Computed values

With DFT (PBEsol), we obtain for Mg4InGaBi2N8 (space group Pm) (remark: without LO-TO splitting) a highest zone-center phonon of 623 cm⁻¹.

With r2SCAN+U, we obtain for LaCrO3 (space group Pm-3m) (remark: without LO-TO splitting) a highest zone-center phonon of 641 cm⁻¹.

Calculations on Y5Pt2O12 (space group C2/m) with r2SCAN meta-GGA (remark: without LO-TO splitting) yield a highest zone-center phonon of 685 cm⁻¹.

With rVV10, we obtain for WTe3Se8 (space group R-3m, #166) (3 GPa) (remark: without LO-TO splitting) a highest zone-center phonon of 204 cm⁻¹.